Computed values

According to r²SCAN+rVV10, RbNi4O8 in C2/m has a volume of the unit cell of 364.3 Å³ and a number of formula units Z of 2.
At the SevenNet-l3i5 (machine-learned potential) level, Ba4GaFeSe2 in Pm (remark: doubtful: it relaxed to a cell whose proportions differ from the given one's by over 8%) shows a volume of the unit cell of 328.3 Å³ and a number of atoms in the cell of 8.
At the r2SCAN level, ZnHfO3 in R-3c shows a volume of the unit cell (hexagonal axes) of 354.0 Å³ and a number of formula units Z of 6.
According to SevenNet-l3i5 (machine-learned potential), NaAgPdH4 in P42/mmc (remark: doubtful: it relaxed to a cell whose proportions differ from the given one's by over 8%) has a volume of the unit cell (14 atoms) of 166.2 Å³.
According to r2SCAN, LiBaHS in P4/nmm has a volume of the unit cell of 158.5 Å³, a number of atoms in the cell of 8 and a volume per atom of 19.81 Å³.
At the SG4 level, Ca5Au2O8 in I4/mmm shows a volume of the unit cell of 389.7 Å³, a number of atoms in the cell of 30 and a volume per atom of 12.99 Å³.
At the PET-OMat-S (machine-learned potential) level, Nb4TaN5 in I4/mmm shows a volume of the unit cell of 220.9 Å³ and a number of formula units Z of 2.
According to r2SCAN, Ca3Rh4Ga2 in C2/m has a volume of the unit cell (18 atoms) of 364.1 Å³.
At the r²SCAN+rVV10 level, Mo(NH3)4O(OH)·2H2O in Cm shows a volume of the unit cell (52 atoms) of 410.8 Å³ and a volume per atom of 7.900 Å³.
At the PBEsol level, TiCoGe in P-62m shows a volume of the unit cell (Z = 3) of 119.4 Å³.
At the PBEsol level, Ru2Pt2Ni5 in C2/m shows a volume of the unit cell (Z = 2) of 220.0 Å³ and a volume per atom of 12.22 Å³.
According to PBE, NiSi2 in Fm-3m has a volume of the unit cell of 161.3 Å³ and a number of formula units Z of 4.